trigonal Ca2(CN2)F2 (P-3m1, no. 164) (at 300 kelvin) was studied in r2SCAN, where its κ_L along a in a single 100 nm grain equals 7.0 W m⁻¹ K⁻¹, its lattice thermal conductivity along the b axis within a single 100 nm grain equals 7.0 W m⁻¹ K⁻¹ and its lattice thermal conductivity along the c axis within a single 100 nm grain equals 4.1 W m⁻¹ K⁻¹.